DFT results

compound, symmetry, system, theory, remark, result
BaSrHg₄, "P6/mmm, no. 191", -, r2SCAN meta-GGA, -, Ba-site V_zz -2.20 ×10²¹ V/m²; Ba quadrupolar asymmetry parameter η_Q 0.00; Ba quadrupolar coupling constant C_Q (absolute value) 12.6 MHz; frequency of the uppermost Ba NQR line 6.28 MHz
YSeI, Pmmn, -1% biaxial strain in the (001) plane, HSE06+D3, without LO-TO splitting, highest Γ-point phonon frequency 214 cm⁻¹
SrZnSn, P63/mmc, -, r2SCAN + SOC, "The undoped crystal's own electrons and holes change the coefficient by 10 μV/K or more up to 10²⁰ per cm³ at 300 K, up to 10²⁰ at 600 K and up to 10²⁰ at 900 K, and the second set's often at heavier doping and lower temperature too. Those values, of which some even have their sign reversed, hang on the overlap, and on giving electrons and holes the same relaxation time. r2SCAN can close a real gap. HSE06 gives these bands no gap", "intrinsic S_aa(300 K) -9 uV/K; intrinsic S_aa(600 K) -6 uV/K; intrinsic S_aa(900 K) -2 uV/K; S_c (undoped, 300 K) -82 uV/K; S_c (undoped, 600 K) -113 uV/K; S_c (undoped, 900 K) -130 uV/K"
Fe₂CoPtNi₂, "P4mm, no. 99", -2.4% biaxial (110) strain at constant perpendicular cell length, optB88-vdW, -, total magnetic moment per atom 1.4 Bohr magnetons per atom
Hf₂TiSe₃S₃, "P1, no. 1", at a pressure of 1.5 GPa, rVV10, -, min. optical phonon freq. at Γ (imag. as negative) 54.65 cm⁻¹
Sc₄Zn₃Al, "R-3m, no. 166", -, r2SCAN meta-GGA, -, ΔH_f -0.4 eV atom⁻¹
Ti4CoIr, I41/amd, -, r2SCAN meta-GGA, -, ρ 8.19 g/cm^3; decomposition energy ΔE_d (compound minus competing phases) 13 meV atom⁻¹; cohesive energy 5.63 eV atom⁻¹; DOS(E_F) 0.63 per eV per atom
Mg2VN3, Cmc21, -, r2SCAN meta-GGA, -, C44 79.4 GPa; C55 79.5 GPa; C66 57.5 GPa
Zr2ZnAl, Pmmm, -, SevenNet-0 (machine-learned potential), -, min. optical phonon freq. at Γ (imag. as negative) 82.65 cm⁻¹
ErAsSe, Pnma, at 600 K, r2SCAN meta-GGA, "metallic, and in good metals electrons carry most of the heat; the lattice part leaves out scattering by electrons, so may be too high", phonon thermal conductivity in the a direction inside one 100 nm grain 1.0 W/(m·K); lattice contribution to the thermal conductivity along b within one grain of size 100 nm 3.2 W/(m·K); intragrain lattice thermal conductivity along c for a grain size of 100 nm 2.8 W/(m·K)
Rb₂LiNiF₆, "I4/mmm, no. 139", -, r2SCAN+U, -, convex hull distance ΔE_hull 21 meV atom⁻¹; ρ 4.30 g/cm^3
Sc4Zn3Ge, R-3m, -, r2SCAN meta-GGA, -, "intraband plasma frequency 3.18 eV; RMS Fermi velocity 3.14 ×10⁵ m/s; ρλ 17.2 ×10⁻¹⁶ Ω m²; minimum plasma frequency 3.14 eV; ω_p,max 3.20 eV; ρλ product along the best axis 17.0 ×10⁻¹⁶ Ω m²"